Computed values

formula; symmetry; case; theory; remark; ΔHf [eV atom⁻¹]
tetragonal BaAgZnGe2; I-4m2, #119; -; r2SCAN; -; -0.40
orthorhombic Zr6NbIn5; Cmmm, #65; -; r2SCAN; -; -0.35
cubic Ba3CaAu; Pm-3m, #221; -; vdW-DF-cx; -; -0.12
Ca2PbHfO6; P21/c; -; r2SCAN; -; -2.79
tetragonal SrAgTe2; I4/mmm, #139; -; r2SCAN+rVV10; -; -0.99
trigonal Ti8Ga4C3N; P-3m1, #164; -; r2SCAN; -; -0.97
rhombohedral CdIn2GeO6; R-3, #148; -; PBEsol; -; -1.52
Zr3Rh2Ga4; P-6; -; r2SCAN; -; -0.83
orthorhombic Zr3Ti3MnCo2Pd3; Cmm2, #35; -; SevenNet-l3i5 (machine-learned potential); -; -0.50
tetragonal Li2ZnSiTe4; I-42m, #121; -; r2SCAN+rVV10; -; -0.59
orthorhombic HgCdTe2; Pbam, #55; -; HSE06+D3; -; -0.31
rhombohedral Zn2In2S5; R3m, #160; -; PBE0; -; -0.74
monoclinic MnCo2Ni8; C2/m, #12; -; r2SCAN; -; -0.06
filled skutterudite ThRu4P12; -; spin-paired calculation; r2SCAN; -; -0.78
monoclinic Ni2TiTe3; P2_1/m, #11; -; r2SCAN+rVV10; -; -0.51
tetragonal Cs2PtF5; P4/mmm, #123; -; r2SCAN; -; -2.32
trigonal Ta2NbSiC4; P3m1, #156; -; PBEsol; -; 0.06
monoclinic Sc3Co4Ga2; C2/m, #12; -; r2SCAN; -; -0.31
SrMgCuZn2; Imm2; -; r2SCAN; -; -0.14
rhombohedral Na6NpO6; R-3, #148; -; r2SCAN+U; -; -2.20
trigonal La3In2Ga; P-3m1, #164; -; optPBE-vdW; -; -0.53
cubic EuIrTlH6; F-43m, #216; -; r2SCAN; -; -0.39
triclinic BiSbS2Br2; P-1, #2; -; HSE06+D3(BJ); -; -0.69
tetragonal MoNiPdPt; P4mm, #99; -; r2SCAN; -; -0.13
Y2AgGa2; C2/m; -; r2SCAN; -; -0.62
Nb5VC6; P-3m1; -; HSE06; doubtful: it includes the strain energy of another functional's geometry; -0.64
Li2V2SeS5; P1; -; PBEsol; doubtful: it relaxed to a cell whose proportions differ from the given one's by over 8%; -0.75
TaSbO5; C2/c, #15; random alloy; r2SCAN; -; -2.27
cubic TiAgNiGa; F-43m, #216; -; RPA@r2SCAN; -; -0.22
ScZrRhCu; F-43m; -; r2SCAN; -; -0.56
monoclinic HgInGaS4; P2, #3; 2/2 superlattice; PBEsol; -; -0.52
tetragonal Ca2Zn4Ga3Sn; P-4m2, #115; -; r2SCAN; -; -0.37